a-Al<sub>0.87</sub>Si<sub>0.13</sub>O<sub>1.57</sub>; r²SCAN+rVV10 (remark: a learned potential made the glass); mean Born effective charge of aluminum: 2.76 e; mean Born effective charge of oxygen: -1.80 e; mean Born effective charge of silicon: 3.15 e
Sc<sub>4</sub>Al<sub>3</sub>Si (scandium aluminum silicide) [Pmm2, orthorhombic]; r²SCAN; density of states at the Fermi level: 0.78 per eV per atom
Sr-Ir-Cu compound Sr<sub>2</sub>Ir<sub>2</sub>Cu [Immm, orthorhombic]; r²SCAN; Ir 5d PDOS per atom integrated over occupied states: 8.3; mean energy of the filled iridium 5d states measured from the Fermi level: -2.77 eV; Cu 3d PDOS per atom integrated over occupied states: 9.8; mean energy of the filled copper 3d states measured from the Fermi level: -2.94 eV
ordered TlSe<sub>0.5</sub>S<sub>0.5</sub> [Fmmm, orthorhombic]; a photodiode's simulation (drift-diffusion, with HSE06's gap and carriers and r²SCAN+rVV10's spectrum); photodiode 3 dB bandwidth: 2.18 GHz; bandwidth-efficiency product: 1.59 GHz; saturation photocurrent per unit area: 871.3 A/cm²; photodiode quantum efficiency (QE) at 850 nm: 73 %